We ran r2SCAN+rVV10 on triclinic C₄H₃Cl₄O₄Rb in P1̄ and found that its shear modulus G is 6.9 GPa, its Young's modulus E is 17.8 GPa, its lateral contraction ratio ν is 0.28, its ρ_calc is 2.34 g cm⁻³, its hydrostatic bulk modulus is 13.2 GPa and its universal anisotropy index A^U is 0.76.
When YAgAuIn in F-43m is calculated with r²SCAN, the shear modulus G is 26.6 GPa, the Young's modulus E is 72.9 GPa, the lateral contraction ratio ν is 0.37, the ρ_calc is 10.1 g cm⁻³, the hydrostatic bulk modulus is 94.6 GPa and the universal anisotropy index A^U is 2.0.
We ran r²SCAN on orthorhombic Sc₇Ir₂Se₂ in Imm2 and found that its shear modulus G is 40.8 GPa, its Young's modulus E is 107 GPa, its lateral contraction ratio ν is 0.31, its ρ_calc is 6.37 g cm⁻³, its hydrostatic bulk modulus is 92.3 GPa and its universal anisotropy index A^U is 0.37.
When monoclinic CdZn₄Te₅ in P2₁ is calculated with r²SCAN, the shear modulus G is 22 GPa and the Young's modulus E is 57 GPa.